Computed values

## CsH<sub>3</sub>Mg (space group R-3m, #166), point defect Cs<sub>i</sub>, in equilibrium with the competing phases the host would decompose into
r2SCAN with HSE06 band edges results
remark: further charges may be stable
defect formation energy at mid-gap: 2.08 eV

## PdSnY<sub>2</sub> (space group Amm2, #38)
SCAN results
density of states within about 0.2 eV of the Fermi energy: 0.562 states/eV per atom
⟨v<sub>F</sub>⟩: 3.603 10⁵ m/s

## B<sub>3</sub>H<sub>12</sub>U (space group Fm-3c, #226)
r2SCAN meta-GGA results
V/N: 11 Å^3/atom

## Al<sub>3</sub>CaFe<sub>2</sub> (space group P4/mmm, #123)
HISS results
lowest Γ-point phonon frequency excluding acoustic modes (imaginary reported as negative): 119.5 cm⁻¹

## Bi<sub>2</sub>NiY<sub>6</sub> (space group P-62m, #189)
r2SCAN+rVV10 results
orbital-resolved DOS at E<sub>F</sub> for Y 4d (eV⁻¹ per Y atom): 0.67
orbital-resolved DOS at E<sub>F</sub> for Ni 3d (eV⁻¹ per Ni atom): 0.22
orbital-resolved DOS at E<sub>F</sub> for Bi 6s (eV⁻¹ per Bi atom): 0.010
orbital-resolved DOS at E<sub>F</sub> for Bi 6p (eV⁻¹ per Bi atom): 0.075

## GaN<sub>2</sub>Sb (space group R-3m, #166)
WC results
density of states within about 0.2 eV of the Fermi energy: 0.166 states/eV per atom
⟨v<sub>F</sub>⟩: 4.838 10⁵ m/s

## CGe<sub>8</sub>Sn<sub>3</sub> (space group P3m1, #156)
DFT-LDA results
Debye temperature from elastic wave velocities: 290.1 K

## Au<sub>3</sub>Pd<sub>3</sub>Ti<sub>2</sub> (space group R32, #155)
r2SCAN meta-GGA results
calculated energy gap including spin-orbit interaction: 0.00 eV

## AlCrS<sub>3</sub> (space group Pnma, #62)
r2SCAN meta-GGA results
elastic tensor component C<sub>11</sub>: 58.4 GPa
elastic tensor component C<sub>12</sub>: 21.7 GPa
elastic tensor component C<sub>13</sub>: 37.9 GPa
elastic tensor component C<sub>22</sub>: 133 GPa
elastic tensor component C<sub>23</sub>: 15.8 GPa
elastic tensor component C<sub>33</sub>: 67.5 GPa

## FePTa<sub>4</sub> (space group P4/mcc, #124), +1.2% (001) biaxial strain
DFT (PBEsol) results
V/N: 16 Å^3/atom

## IrSc<sub>3</sub> (space group Immm, #71)
r2SCAN meta-GGA results
3d orbital population per Sc atom (occupied states): 1.9
centre of gravity of the occupied Sc 3d states with respect to the Fermi energy: -1.58 eV
5d orbital population per Ir atom (occupied states): 8.1
centre of gravity of the occupied Ir 5d states with respect to the Fermi energy: -2.98 eV

## PtBi2 on Ge(111)
r2SCAN with HSE06 band edges results
remark: this method failed its lab check
barrier height Φ<sub>Bn</sub>: 0.70 eV